- LiMgBi (space group P63mc, hexagonal): DFT (r2SCAN) formation enthalpy -0.48 eV/atom